VRh (space group P2/m) by r²SCAN → lowest zone-center optical phonon frequency (negative if imaginary) 120.2 cm^-1
Ba2SrO3 (space group Immm), -1.5% uniaxial strain along [010] by r²SCAN → lowest zone-center optical phonon frequency (negative if imaginary) 71.55 cm^-1, mean clamped-ion dielectric constant 3.801, orientationally averaged refractive index in the long-wavelength limit 1.950
BaMg3Zn2 (space group P6/mmm), (10-11) surface by r²SCAN → work function Φ 3.43 eV
SrTbCuTe3 (space group Cmcm) by HSE06 (remark: 4f levels left out) → calculated Eg^dir 1.46 eV, bandgap calculated with spin–orbit coupling (SOC) 0.94 eV, calculated lowest direct bandgap including spin-orbit interaction 1.28 eV
chalcopyrite AgGaSe2, Va_{Ag} center, under the most favorable growth conditions for the defect by r2SCAN+rVV10 with HSE06 band edges → formation energy with the Fermi level at midgap -0.03 eV
tetragonal AgAlSnTe4 (silver aluminum tin telluride) (space group I-4) by r2SCAN+rVV10 → CBM effective mass 0.36 m_e
Ga0.9375In0.0625P/AlSb0.0625P0.9375, (001) orientation, at the in-plane lattice constant of AlP by HSE06+SOC → electron barrier from Ga0.9375In0.0625P into AlSb0.0625P0.9375 -0.605 eV, hole barrier from Ga0.9375In0.0625P into AlSb0.0625P0.9375 0.200 eV, calculated bandgap of Ga0.9375In0.0625P 2.208 eV, calculated bandgap of AlSb0.0625P0.9375 1.803 eV
MnCoSi (space group P-62m) by r²SCAN → average interband contribution to Im(ε) in the 800–2500 nm range 22
Te4O9 (space group R-3) by HSE06+D3 → calculated bandgap 3.72 eV
Hf2InC MAX phase(20-21) surface (space group P63/mmc) by r²SCAN → E_surf 2.01 J/m^2
rhombohedral Cs2BiSbS4 (space group R3m), 2/2 superlattice by r²SCAN → ΔEf -0.83 eV per atom
TaPt (space group P4/mmm) by r²SCAN → interband contribution to ε2 at 3 eV 13, interband contribution to ε2 at 5 eV 10
HfSi(210) (Pnma)/AlN(11-20) (P63mc) by r2SCAN+rVV10 (remark: this method failed a lab check: work of separation) → work per unit area to separate the interface into two free surfaces 2.10 J/m^2
hexagonal NaBeSb (sodium beryllium antimonide) (space group P63/mmc) by HSEsol → calculated widest gap in the density of states around EF 1.452 eV, calculated energy of the lowest unoccupied state relative to the highest occupied state 1.452 eV
Fm-3m Cu(100) on P21/c TaON(100) by r2SCAN+rVV10 with HSE06 band edges (remark: this method failed a lab check: a barrier's change between two metals on one substrate) → n-type Schottky barrier height 0.367 eV, p-type Schottky barrier height 2.71 eV
cubic Pb3SnTe4 (lead tin telluride) (space group Pm-3m) by r2SCAN+rVV10 → B/G 1.59, longitudinal wave speed cL 3.28 km s⁻¹, transverse sound velocity 1.92 km s⁻¹, mean sound speed 2.12 km s⁻¹, Debye temperature 196 K, minimum lattice contribution to the thermal conductivity 0.38 W m-1 K-1
SnO(SeO3) (space group Ima2), at 300 K by r²SCAN → ρc_v 2.15 MJ/(m³ K)
HgZnS2 (space group Pna21), (100) surface, 10.2 Å film by r²SCAN → calculated min. direct gap 1.525 eV
monoclinic Zn4ZrTiO8 (zinc zirconium titanium oxide) (space group C2/m) by r²SCAN → energy above the convex hull 76 meV/atom, E_coh 5.16 eV per atom, ρ 5.54 g/cc
Ba3Mg4Si4 (space group Immm) by r²SCAN → single-crystal elastic constant C44 34.7 GPa, single-crystal elastic constant C55 36.9 GPa, single-crystal elastic constant C66 31.6 GPa
orthorhombic BaYFe2O5 (barium yttrium iron oxide) (space group Pmma) by r2SCAN+U (remark: has imaginary modes) → most negative phonon frequency -48 cm^-1, high-frequency edge of the phonon DOS 682 cm^-1, maximum ωLO(Γ) 665 cm^-1
tetragonal V2MnIr2CuAl2 (space group P-4m2) by r²SCAN → vanadium 3d occupation number per atom 3.9, DOS-weighted average of E − EF over occupied V 3d states -2.39 eV, manganese 3d occupation number per atom 5.8, DOS-weighted average of E − EF over occupied Mn 3d states -2.50 eV, iridium 5d occupation number per atom 8.0, DOS-weighted average of E − EF over occupied Ir 5d states -3.94 eV
monoclinic K2ScUSe4 (potassium scandium uranium selenide) (space group P2/m) by r2SCAN+rVV10 → magnetization M 0.00 μB/atom
rhombohedral MgZnGa4O8 (magnesium zinc gallium oxide) (space group R3m), Ge_{Ga} center (4-fold site), substituted fraction x = 1/16 by r²SCAN → lattice parameter along the a axis 5.887 Å, c lattice constant 14.41 Å, mean distance between the dopant and its 4 nearest neighbours 1.889 Å, lattice volume change on a per-atom basis 0.822 %